DFT results

intermetallic Au2InAl2 [P6_3/mmc] by DFT (r2SCAN) => σ_abs/V for a small spherical nanoparticle in water at λ = 400–700 nm 13 μm²/μm³, σ_abs/V for a small spherical nanoparticle in water at λ = 700–1350 nm 3.7 μm²/μm³
intermetallic Ba2InSn2 [C2/m] by DFT (r2SCAN) => σ_abs/V for a small spherical nanoparticle in water at λ = 400–700 nm 12 μm²/μm³, σ_abs/V for a small spherical nanoparticle in water at λ = 700–1350 nm 3.9 μm²/μm³
PtInGe [C2/m] by DFT (r2SCAN) => σ_abs/V for a small spherical nanoparticle in water at λ = 400–700 nm 13 μm²/μm³, σ_abs/V for a small spherical nanoparticle in water at λ = 700–1350 nm 5.1 μm²/μm³
yttrium iridium aluminum germanide YIrAl4Ge2 [R-3m] by DFT (r2SCAN) => σ_abs/V for a small spherical nanoparticle in water at λ = 400–700 nm 14 μm²/μm³, σ_abs/V for a small spherical nanoparticle in water at λ = 700–1350 nm 4.0 μm²/μm³
actinium platinum silicide Ac3Pt4Si2 [C2/m] by DFT (r2SCAN) => σ_abs/V for a small spherical nanoparticle in water at λ = 400–700 nm 23 μm²/μm³, σ_abs/V for a small spherical nanoparticle in water at λ = 700–1350 nm 5.5 μm²/μm³
double perovskite OsNiBa2O6 by r2SCAN+U => σ_abs/V for a small spherical nanoparticle in water at λ = 400–700 nm 3.5 μm²/μm³, σ_abs/V for a small spherical nanoparticle in water at λ = 700–1350 nm 0.32 μm²/μm³
molybdenum chromium aluminum boride MoCrAl2B2 [Amm2] by DFT (r2SCAN) => σ_abs/V for a small spherical nanoparticle in water at λ = 400–700 nm 7.5 μm²/μm³, σ_abs/V for a small spherical nanoparticle in water at λ = 700–1350 nm 3.4 μm²/μm³
intermetallic Pd2CuZn3 [P4/mmm] by DFT (r2SCAN) => σ_abs/V for a small spherical nanoparticle in water at λ = 400–700 nm 28 μm²/μm³, σ_abs/V for a small spherical nanoparticle in water at λ = 700–1350 nm 2.7 μm²/μm³
intermetallic Ti2IrZn5 [Pbam] by DFT (r2SCAN) => σ_abs/V for a small spherical nanoparticle in water at λ = 400–700 nm 17 μm²/μm³, σ_abs/V for a small spherical nanoparticle in water at λ = 700–1350 nm 4.6 μm²/μm³
Zr3Rh4 [R-3] by DFT (r2SCAN) => σ_abs/V for a small spherical nanoparticle in water at λ = 400–700 nm 11 μm²/μm³, σ_abs/V for a small spherical nanoparticle in water at λ = 700–1350 nm 4.2 μm²/μm³
intermetallic Sr4Cu3Ag [Pmm2] by DFT (r2SCAN) => σ_abs/V for a small spherical nanoparticle in water at λ = 400–700 nm 39 μm²/μm³, σ_abs/V for a small spherical nanoparticle in water at λ = 700–1350 nm 7.4 μm²/μm³
intermetallic V6PtSn [Pm-3] by DFT (r2SCAN) => σ_abs/V for a small spherical nanoparticle in water at λ = 400–700 nm 11 μm²/μm³, σ_abs/V for a small spherical nanoparticle in water at λ = 700–1350 nm 3.0 μm²/μm³